Simulation summary

| Crystal | Symmetry | System | Functional | Result |
|---|---|---|---|---|
| CrUSe4 | P2/m | - | r2SCAN+rVV10 | ΔH_f -1.08 eV/atom |
| Cu3O | P6_322, hexagonal | - | SG4 | volume per atom 11.0 A^3/atom |
| RbBaSb | P63/mmc | - | r2SCAN+rVV10 | volume per atom 39.6 A^3/atom |
| Fr5NaI6 | C2/m, monoclinic | - | r2SCAN+rVV10 | 5p-projected electron count per I site in the occupied bands 5.7; occupied I 5p band centre relative to the VBM -0.41 eV |
| CoPt (001) surface | Pmma, orthorhombic | Co-terminated, with Pt beneath | r2SCAN meta-GGA | local magnetic moment of the topmost Co atoms 2.18 μ_B; local magnetic moment of the topmost Pt atoms 0.40 μ_B |
| yttrium hexaboride (111)/hafnium diselenide (0001) | - | - | r2SCAN+rVV10 | shortest nearest-neighbour distance across the interface 2.71 Å; dipole potential step across the interface -0.80 eV |
| La6Co2Ru | C2/m | - | r2SCAN meta-GGA | size of the Ru NMR quadrupolar coupling C_Q 51.2 MHz; highest ν_NQR(Ru) 15.1 MHz |
| C14H18Br2N2O2 | P2_1/c, monoclinic | - | r2SCAN+rVV10 | 2p-projected electron count per C site in the occupied bands 2.7; occupied C 2p band centre relative to the VBM -5.06 eV; 1s-projected electron count per H site in the occupied bands 0.6; occupied H 1s band centre relative to the VBM -5.35 eV; 2p-projected electron count per O site in the occupied bands 4.6; occupied O 2p band centre relative to the VBM -3.58 eV |